{"formula": "Ce1 Li1 O2", "sg": "P2_1/c", "xc": "HSE06", "largest absolute integrated magnetization in any Ce atomic sphere [Bohr magnetons]": 0.93}
{"formula": "Co2 Hf3 Zr1", "sg": "Pmc2_1", "xc": "r2SCAN", "unscreened Drude ħω_p [eV]": 3.00, "lowest principal unscreened plasma frequency [eV]": 2.39, "lowest plasmon energy ħω_pl [eV]": 17.01, "solar absorptivity of the opaque material [%]": 46, "fraction of daylight transmitted by a 10-nm-thick film [%]": 20, "width of the energy range where the principal components of Re ε differ in sign [eV]": 0.00}
{"formula": "Mg1 Pb1 S1 Se1", "sg": "R3m", "case": "[0001] axis strained uniaxially by -2.4%", "xc": "PBEsol", "remark": "doubtful", "average electronic part of the relative permittivity": 10.22, "n∞ (orientational average)": 3.196}
{"formula": "Au5 Sc4 Zr1", "sg": "R-3m", "xc": "r2SCAN", "E_f [eV/atom]": -0.78}
{"formula": "Au1 I6 Na2 Te1", "sg": "P1", "xc": "r²SCAN+rVV10", "energy above the convex hull [meV per atom]": 98, "cohesive energy (E_coh) [eV/atom]": 2.29, "density [g/cm³]": 4.93, "energy of formation including the spin-orbit interaction [eV/atom]": -0.542}
{"formula": "In3 Mg1 Pt2 Sr2", "sg": "Cm", "xc": "r2SCAN", "ρλ product along the least favorable axis [×10⁻¹⁶ Ω m²]": 30.9}
{"formula": "Y2(CN2)3", "sg": "R-3c", "xc": "r2SCAN", "N quadrupolar coupling constant CQ (absolute value) [MHz]": 0.752, "maximum nitrogen nuclear quadrupole resonance (NQR) frequency [MHz]": 0.651}
{"formula": "O4 Ru1 Ta1", "sg": "I4_1md", "xc": "r²SCAN, harmonic", "lowest Γ-point optical phonon frequency (r2SCAN, negative if imaginary) [1/cm]": 126, "highest Γ-point phonon frequency without LO-TO splitting (r2SCAN) [1/cm]": 803, "min. cell-doubling phonon freq. (r2SCAN, imaginary as negative) [1/cm]": 59, "phonon ω_min (r2SCAN, negative if imaginary, else 0) [1/cm]": 0, "maximum phonon frequency (r2SCAN) [1/cm]": 806, "first moment of the normalized r2SCAN phonon density of states [1/cm]": 380}
{"formula": "Cu2 Ga1 Sn1 Te4", "sg": "I-42m", "xc": "r²SCAN+rVV10", "number of 3d electrons per copper atom in filled states": 9.8, "occupied Cu 3d band centre relative to EF [eV]": -2.74, "number of 4s electrons per gallium atom in filled states": 1.2, "occupied Ga 4s band centre relative to EF [eV]": -7.85, "number of 4p electrons per gallium atom in filled states": 1.9, "number of 5s electrons per tin atom in filled states": 1.7}
{"formula": "amorphous Nb28.57O71.43", "case": "native oxygen interstitial, arithmetic mean over sites", "xc": "r2SCAN", "remark": "the same calculation in HSE06 failed its lab check; a learned potential made the glass", "(+/0) donor level above the valence band [eV]": 0.90, "(0/-) acceptor level above the valence band [eV]": 1.65, "(-/2-) double acceptor level above the valence band [eV]": 0.70, "(0/2-) transition level above the valence band [eV]": 1.17}
{"formula": "BaVO2(SeO3)F", "sg": "Pbca", "xc": "r2SCAN", "average Bader volume per Ba atom [Å³]": 24.0, "average Bader volume per V atom [Å³]": 6.6, "average Bader volume per Se atom [Å³]": 16.2, "average Bader volume per O atom [Å³]": 15.3, "average Bader volume per F atom [Å³]": 13.7}
{"formula": "KH2PO4", "sg": "P-1", "case": "holes", "xc": "r²SCAN with spin–orbit coupling", "remark": "The holes are so heavy that they may hop rather than move in bands, which the calculation assumes", "thermopower at 300 K for a doping level of 1e+18 cm⁻³ [μV/K]": 740, "thermopower at 300 K for a doping level of 1e+19 cm⁻³ [μV/K]": 541, "thermopower at 300 K for a doping level of 1e+20 cm⁻³ [μV/K]": 342, "thermopower at 300 K for a doping level of 1e+21 cm⁻³ [μV/K]": 137}
{"formula": "Ga1 In15 Mg4", "sg": "P4/mmm", "xc": "r2SCAN", "intensity reflection coefficient at 450 nm [%]": 90, "intensity reflection coefficient at 550 nm [%]": 91, "intensity reflection coefficient at 633 nm [%]": 91, "intensity reflection coefficient at 650 nm [%]": 91}
{"formula": "Al1 Au1 Sm1(101) slab", "sg": "Pnma", "case": "Sm2Au-terminated, with Al beneath", "xc": "r2SCAN", "vacuum work function [eV]": 2.99}
{"formula": "Cr2 N1", "sg": "I4_1/amd", "xc": "r2SCAN", "real part ε1 of the complex permittivity for 633 nm light": 4.5, "Im(ε) at 633 nm": 14}
{"formula": "Br1 Cl1 H2 Na4 O2", "sg": "Pm", "xc": "SevenNet-0 (machine-learned potential)", "volume per atom [Å3/atom]": 16.7}